Computed values

Calculations on cadmium gallium sulfide (space group #40) with r²SCAN yield a cell volume of 642.3 Å³, a number of atoms in the cell of 28 and a volume per atom of 22.94 Å³. Calculations on Ni3Ag2CuSn2 (space group Pm) with r²SCAN yield a cell volume of 118.3 Å³ and a number of atoms in the cell of 8. Calculations on Ba2CaO3 (space group Immm) with GGA-PBEsol yield a cell volume of 218.6 Å³, a number of atoms in the cell of 12 and a volume per atom of 18.22 Å³. With SevenNet-0 (machine-learned potential), we obtain for ZrMn2B2 (space group #139) a cell volume (10 atoms) of 107.5 Å³ and a volume per atom of 10.75 Å³.